DFT results

compound, symmetry, system, theory, remark, result, measured
Zr5K4O12, P-3m1, -, r2SCAN meta-GGA, -, elastic constant (C11) 244 GPa; elastic constant (C12) 97.6 GPa; elastic constant (C13) 81.0 GPa; elastic constant (C33) 247 GPa; elastic constant (C44) 42.0 GPa; elastic constant (C14) 7.6 GPa, -
AuPd2Hf2, Cmcm, -, r2SCAN meta-GGA, -, unscreened plasma energy of free electrons 3.49 eV; lowest plasmon 12.09 eV; sunlight absorbed by an opaque piece 51 %; daylight through a 10 nm film 39 %; width of hyperbolic range 0.00 eV; mean interband ε2 from 800 to 2500 nm 32, -
Sn2Sr3N2, P21/m, -, r2SCAN+rVV10, -, "electrons per atom (filled shells, Sn 5s) 1.5; band centre from the Fermi level (filled shells, Sn 5s) -6.87 eV; electrons per atom (filled shells, Sn 5p) 2.7; band centre from the Fermi level (filled shells, Sn 5p) -2.16 eV; electrons per atom (filled shells, N 2p) 4.6; band centre from the Fermi level (filled shells, N 2p) -2.09 eV", -
Co5Sm2B4, Fmmm, -, r2SCAN meta-GGA, -, density 8.40 g/cm³; energy above competing phases 30 meV/atom; states at Fermi level 0.26 per eV per atom, -
orthorhombic SiAs2, -, p-type conduction, r2SCAN + SOC, "The undoped crystal's own electrons and holes change the coefficient by 10 μV/K or more up to 10¹⁸ per cm³ at 900 K, and the second set's often at heavier doping and lower temperature too. Those values hang on the gap, and on giving electrons and holes the same relaxation time. r2SCAN usually makes a gap too narrow. HSE06 gives these bands a gap of 1.50 eV", highest power factor over relaxation time (300 K) 5.7 ×10¹⁰ W/(m K² s); highest power factor over relaxation time (600 K) 14 ×10¹⁰ W/(m K² s); highest power factor over relaxation time (900 K) 22 ×10¹⁰ W/(m K² s), -
IrTi3, Immm, -, r2SCAN meta-GGA, -, lattice constant a 3.074 Å; lattice constant b 4.440 Å; lattice constant c 9.130 Å; density 8.949 g/cm³; mean distance to the nearest neighbour 2.671 Å; shortest distance between two atoms 2.662 Å, -
pyrite-type MgO2, -, -, r2SCAN meta-GGA, -, formation energy -1.87 eV/atom, formation enthalpy = -148.9 kcal/mol (298 K)
(010)-oriented HgAg2GeS3Se surface, Cm, 11.9 Å slab, r2SCAN meta-GGA, -, surface electron affinity 4.99 eV, -